{"compound": "H7 Ir1 Mg2", "space_group": "#166", "method": "r2SCAN + spin-orbit coupling", "r2SCAN Eg w/ SOC [eV]": 4.34}
{"compound": "HfRuI6", "space_group": "P-31m", "method": "r2SCAN + spin-orbit coupling", "r2SCAN Eg w/ SOC [eV]": 1.35}
{"compound": "Ga1 O6 Te1 Tl1", "space_group": "#163", "method": "r2SCAN + spin-orbit coupling", "r2SCAN Eg w/ SOC [eV]": 1.09}
{"compound": "C14H14IN3", "space_group": "#2", "method": "r2SCAN + spin-orbit coupling", "r2SCAN Eg w/ SOC [eV]": 1.55}
{"compound": "Al2 Te4 Zn1", "space_group": "#227", "method": "r2SCAN + spin-orbit coupling", "r2SCAN Eg w/ SOC [eV]": 0.68}
{"compound": "C4H12N2O8P2Zn2", "space_group": "#2", "method": "r2SCAN + spin-orbit coupling", "r2SCAN Eg w/ SOC [eV]": 4.86}
{"compound": "Br3 Ge1 Li1", "space_group": "#161", "method": "r2SCAN + spin-orbit coupling", "r2SCAN Eg w/ SOC [eV]": 2.97}
{"compound": "C14H12Cl2N2", "space_group": "#14", "method": "r2SCAN + spin-orbit coupling", "r2SCAN Eg w/ SOC [eV]": 2.11}
{"compound": "C15H19NO2S", "space_group": "P-1", "method": "r2SCAN + spin-orbit coupling", "r2SCAN Eg w/ SOC [eV]": 1.60}
{"compound": "Ba1 P2", "space_group": "#7", "method": "r2SCAN + spin-orbit coupling", "r2SCAN Eg w/ SOC [eV]": 0.75}
{"compound": "Ga1 I2", "space_group": "#161", "method": "r2SCAN + spin-orbit coupling", "r2SCAN Eg w/ SOC [eV]": 2.32}
{"compound": "K3Au3Sb2", "space_group": "R-3m", "method": "r2SCAN + spin-orbit coupling", "r2SCAN Eg w/ SOC [eV]": 0.84}
{"compound": "I1 In1 O6 Pb1", "space_group": "#149", "method": "r2SCAN + spin-orbit coupling", "r2SCAN Eg w/ SOC [eV]": 2.16}
{"compound": "Ge1 Rb3 S3", "space_group": "#12", "method": "r2SCAN + spin-orbit coupling", "r2SCAN Eg w/ SOC [eV]": 2.77}
{"compound": "At1 Br2 Tl3", "space_group": "#71", "method": "r2SCAN + spin-orbit coupling", "r2SCAN Eg w/ SOC [eV]": 1.51}
{"compound": "C8H15ClN4O3", "space_group": "P-1", "method": "r2SCAN + spin-orbit coupling", "r2SCAN Eg w/ SOC [eV]": 2.49}
{"compound": "C18H16N2S4", "space_group": "#14", "method": "r2SCAN + spin-orbit coupling", "r2SCAN Eg w/ SOC [eV]": 3.40}
{"compound": "Sr2GeO4", "space_group": "P21/m", "method": "r2SCAN + spin-orbit coupling", "r2SCAN Eg w/ SOC [eV]": 4.39}
{"compound": "C24H22N4O6", "space_group": "P-1", "method": "r2SCAN + spin-orbit coupling", "r2SCAN Eg w/ SOC [eV]": 2.01}
{"compound": "In1 K1 P1", "space_group": "#12", "method": "r2SCAN + spin-orbit coupling", "r2SCAN Eg w/ SOC [eV]": 0.97}
{"compound": "I2 K2 Mo1 O12 U1", "space_group": "#14", "method": "r2SCAN + spin-orbit coupling", "r2SCAN Eg w/ SOC [eV]": 2.22}
{"compound": "Cs3KSe2", "space_group": "P-4m2", "method": "r2SCAN + spin-orbit coupling", "r2SCAN Eg w/ SOC [eV]": 2.09}
{"compound": "K1 Na1 S3 Sn1", "space_group": "#63", "method": "r2SCAN + spin-orbit coupling", "r2SCAN Eg w/ SOC [eV]": 1.31}
{"compound": "Cs2PdI2Cl4", "space_group": "I4/mmm", "method": "r2SCAN + spin-orbit coupling", "r2SCAN Eg w/ SOC [eV]": 0.67}
{"compound": "Bi1 O6 W1 Y1", "space_group": "#163", "measured": "Bi1 O6 W1 Y1 (phase not stated): band gap = 2.71 eV", "method": "r2SCAN + spin-orbit coupling", "r2SCAN Eg w/ SOC [eV]": 1.67}
{"compound": "C13H18BrNO2S", "space_group": "#2", "method": "r2SCAN + spin-orbit coupling", "r2SCAN Eg w/ SOC [eV]": 4.17}
{"compound": "NASICON-type KHf2(PO4)3", "method": "r2SCAN + spin-orbit coupling", "r2SCAN Eg w/ SOC [eV]": 5.76}
{"compound": "Ca1 Mg1 Se2", "space_group": "#63", "method": "r2SCAN + spin-orbit coupling", "r2SCAN Eg w/ SOC [eV]": 2.93}
{"compound": "MgCN2", "space_group": "I-42d", "method": "r2SCAN + spin-orbit coupling", "r2SCAN Eg w/ SOC [eV]": 4.61}